Simulation summary

formula	symmetry	case	theory	remark	maximum zone-center phonon frequency (no LO-TO splitting) [1/cm]
HfFe4Co	F-43m	-	PET-OMat-S (machine-learned potential)	without LO-TO splitting	383
Zr5Mo	C2/m	+1.2% biaxial strain in the (001) plane	PBEsol	without LO-TO splitting	193
Ge12 Si3 Sn1	P3m1	+3% isotropic strain within the (0001) plane	PET-MAD-S 1.6 (machine-learned potential)	without LO-TO splitting	389
Rh2TeO6	P42/mnm	-	r2SCAN	has imaginary modes; without LO-TO splitting	771
Ni6AlTe2 (nickel aluminum telluride)	I4mm	-	PET-OMat-S (machine-learned potential)	without LO-TO splitting	322
Fr4ZnP2	R-3m	-	r2SCAN	without LO-TO splitting	408
AgHg2GaTe4 (silver mercury gallium telluride)	I-42m	-	r2SCAN	without LO-TO splitting	192
Pb2CdS3 (lead cadmium sulfide)	Immm	+3% isotropic strain within the (001) plane	PET-MAD-S 1.6 (machine-learned potential)	without LO-TO splitting	231